Computed values

Q: What does HSE06 give for Ni5Cu (space group P-6m2, No. 187) ((0001) in-plane biaxial strain of -0.75%)?
A: The near-Fermi-level density of states (DOS, window half-width ≈ 0.2 eV) is 0.300 states/eV per atom, the spin polarisation near the Fermi level is -27.38 % and the largest on-site spin moment is 1.064 Bohr magnetons.